Experiment gives MoB2 (P6/mmm) a cohesive energy of 6.55 eV per atom (hexagonal, atomization energy from thermochemical data at 298 K) and a density of 7.8 g/cm³ (hexagonal). Experiment gives MoB2 (phase not stated) a Sommerfeld coefficient of 3.39 mJ/(mol K²).
Task: estimate the r2SCAN result for AlB2-type MoB2.
Answer: formation energy relative to the convex hull 178 meV atom⁻¹, cohesive energy 6.28 eV/atom, density of states at the Fermi level 0.49 per eV per atom, γ_band 3.45 mJ/(mol K²) and ρ 7.45 g/cm3

Q: What does r²SCAN+rVV10 give for Y6AuTe2 [Pnma]?
A: The formation energy relative to the convex hull is 0.0 meV atom⁻¹, the cohesive energy is 4.83 eV/atom, the density of states at the Fermi level is 0.63 per eV per atom, the γ_band is 13.32 mJ/(mol K²), the ρ is 6.39 g/cm3 and the heat of formation with spin-orbit effects included is -0.963 eV/atom.